r²SCAN + spin-orbit coupling predicts that FeGeSe (P21/c) (remark: The undoped crystal's own electrons and holes change the coefficient by 10 μV/K or more up to 10²⁰ per cm³ at 600 K and up to 10²⁰ at 900 K, and the second set's often at heavier doping and lower temperature too. Those values, of which some even have their sign reversed, hang on the gap, and on giving electrons and holes the same relaxation time. r2SCAN usually makes a gap too narrow) has a undoped conductivity over relaxation time (300 K) of 0.00040 ×10¹⁸ per Ω m s, a undoped conductivity over relaxation time (600 K) of 0.13 ×10¹⁸ per Ω m s and a undoped conductivity over relaxation time (900 K) of 1.0 ×10¹⁸ per Ω m s.
DFT (r2SCAN) gives RhPd₃Pt₄ (Immm) a states at the Fermi level per eV per atom of its element (Rh 4d) of 1.44, a states at the Fermi level per eV per atom of its element (Pd 4d) of 1.17 and a states at the Fermi level per eV per atom of its element (Pt 5d) of 0.96.
r²SCAN with HSE06 band edges predicts that the Mg_Cu defect in Cu₂CdGeSeS₃ (Cm) has a transition level above valence band (+1/0) of 1.40 eV and a transition level below conduction band (+1/0) of 0.01 eV.
r²SCAN+U predicts that Na₂NpF₆ (P321) has a mean Bader charge (Na) of 0.91 e, a mean Bader charge (Np) of 2.86 e and a mean Bader charge (F) of -0.78 e.